First-principles data

crystal & symmetry & method & computed onset above band gap [eV] & onset of direct absorption at 10 per μm [eV] & direct absorption at 589 nm [per μm] & efficiency of an ideal solar cell 0.5 μm thick by direct absorption [%] \\
\hline
Ac3Cu2AlO9 & P-3m1 & r2SCAN shifted to the HSE06 gap & 0.24 & 2.29 & 2.2 & 18.6 \\